Computed values

Q: What does r²SCAN and HSE06 give for Er1 O6 Ru1 Sr2 [P2$_1$/c]?
A: The highest polar LO phonon frequency is 737 cm-1.

Task: estimate the r²SCAN+rVV10 result for Bi1 Eu1 Fr1 [P4/nmm].
Answer: magnetic moment per atom 0.00 μ_B/atom

Q: What does DFT (r2SCAN) give for Au1 Ca6 Cu2 [Immm]?
A: The Fermi-level density of states is 0.80 per eV per atom.

Task: estimate the DFT (r2SCAN) result for a Cl interstitial in Pt3 Si2 [Cmcm].
Answer: relaxation volume of one Cl interstitial 24.9 Å³ and change in the cell's net magnetic moment due to a single chlorine interstitial 0.00 Bohr magnetons